Compound; Symmetry; System; Method; Result
rhombohedral InGa3PAs3; R3m, No. 160; -; GAM; lowest zone-centre optic mode frequency (negative when imaginary) 38.54 1/cm
BaNiAs2; Cmcm; -; GGA-PBEsol; lowest zone-centre optic mode frequency (negative when imaginary) 66.49 1/cm
Al4GeHfO10; Amm2; at 5 GPa; GGA-PBEsol; lowest zone-centre optic mode frequency (negative when imaginary) 122.8 1/cm
orthorhombic VZr2CN2; Imm2, No. 44; -; PET-OMAD-S (machine-learned potential); lowest zone-centre optic mode frequency (negative when imaginary) 176.5 1/cm
tetragonal CaZn3Ge; P4mm, No. 99; -; PET-OMat-S (machine-learned potential); lowest zone-centre optic mode frequency (negative when imaginary) 64.40 1/cm
tetragonal ordered PdIn0.5Ga0.5; P4/mmm, No. 123; -; optB88-vdW; lowest zone-centre optic mode frequency (negative when imaginary) 66.80 1/cm
TaAuCu; P-6m2; -; GGA-PBEsol; "lowest zone-centre optic mode frequency (negative when imaginary) 77.63 1/cm; phonon-limited basal-plane resistivity at room temperature 33.37 μΩ·cm; e-ph resistivity at room temperature (I ∥ c) 5.880 μΩ·cm; dimensionless electron–phonon coupling λ_el-ph 0.260; electronic mean free path ℓ at room temperature 10.55 nm"
rhombohedral Ti3W3Al2; R32, No. 155; -; GGA-PBEsol; lowest zone-centre optic mode frequency (negative when imaginary) 70.32 1/cm
cubic copper nitride; Pm-3m, No. 221; under biaxial strain of +2.25% in the (001) plane, other dimensions fixed; GGA-PBEsol; lowest zone-centre optic mode frequency (negative when imaginary) 88.56 1/cm
tetragonal ordered Mg0.5Hg0.5S; I-42d, No. 122; -; r²SCAN; "lowest zone-centre optic mode frequency (negative when imaginary) 34.58 1/cm; mean clamped-ion dielectric constant 5.507; static refractive index n(0) averaged over directions 2.347"
monoclinic CdSnS2; C2/m, No. 12; biaxial ε_∥ = +1.2%, (001) plane; GGA-PBEsol; lowest zone-centre optic mode frequency (negative when imaginary) 62.32 1/cm
hexagonal TiNiSi; P6_3mc, No. 186; -; GGA-PBEsol; lowest zone-centre optic mode frequency (negative when imaginary) 168.2 1/cm
cubic CuAuSn; F-43m, No. 216; -; HSE; lowest zone-centre optic mode frequency (negative when imaginary) 110.5 1/cm
CsCa2TaO5; Immm; -; CAM-B3LYP; lowest zone-centre optic mode frequency (negative when imaginary) 88.63 1/cm
cubic RhNiAl2; Fm-3m, No. 225; -; MACE-MPA-0 (machine-learned potential); lowest zone-centre optic mode frequency (negative when imaginary) 157.6 1/cm
Mg2STe; R3m; -; GGA-PBEsol; "lowest zone-centre optic mode frequency (negative when imaginary) 57.67 1/cm; κ_l,avg (300 K) 8.940 W/m·K; κ_lat ⊥ c at room temperature 10.11 W/m·K; lattice thermal conductivity in the c direction at room temperature 6.595 W/m·K; average lattice thermal conductivity of the isotopically pure crystal at room temperature 9.327 W/m·K"